ZrCs2F6 (space group Fm-3m, No. 225); GGA-PBEsol; theoretical density: 4.01 g/cm3